Computed values

We ran r²SCAN on Cd1 Cs1 I3 in Pm-3m and found that its net moment per formula unit is 0.00 μB.